DFT results

- Ag2Cr2TiS6 (P-31m): HSE06 hybrid DFT theoretical band gap 1.4 eV
- Sc2FeCu (P4/mmm): r2SCAN meta-GGA plasma frequency 5.26 eV, rms Fermi velocity 4.28 ×10⁵ m/s, resistivity times mean free path 8.83 ×10⁻¹⁶ Ω m², lowest plasma frequency 4.92 eV, highest plasma frequency 5.41 eV, resistivity times mean free path along best axis 7.95 ×10⁻¹⁶ Ω m²